First-principles data

Task: estimate the HSE06 result for mobile electrons in hexagonal As1 Nd1 Pd1 (P6_3/mmc).
Answer: highest power factor over relaxation time (300 K) 5.0 ×10¹⁰ W/(m K² s), highest power factor over relaxation time (600 K) 16 ×10¹⁰ W/(m K² s) and highest power factor over relaxation time (900 K) 21 ×10¹⁰ W/(m K² s)

Task: estimate the r²SCAN+rVV10 result for tetragonal Bi1 Sb1 Th1 (I4/mmm).
Answer: lowest plasma frequency of any direction 3.18 eV, highest plasma frequency of any direction 4.97 eV, plasma frequency along a 4.97 eV, plasma frequency along b 4.97 eV, plasma frequency along c 3.18 eV and root-mean-square Fermi velocity 8.97 10⁵ m/s

Task: estimate the r2SCAN result for monoclinic As1 Co2 P1 (P2_1/m).
Answer: field gradient Vzz (As) 11.0 ×10²¹ V/m², field gradient's asymmetry (As) 0.66, quadrupole coupling size (As) 82.4 MHz, highest NQR line (As) 44.1 MHz, field gradient Vzz (P) 4.15 ×10²¹ V/m² and field gradient's asymmetry (P) 0.91

Q: What does r2SCAN give for tetragonal BaCuCmO2(BO3) (P4bm)?
A: The electron density of states mass is 1.9 m_e, the effective density of conduction states at 300 K is 6.4e+19 per cm³, the distance to the next conduction band of its spin is 3.12 eV, the hole mass is 0.65 m_e, the hole density of states mass is 2.4 m_e and the effective density of valence states at 300 K is 9.5e+19 per cm³.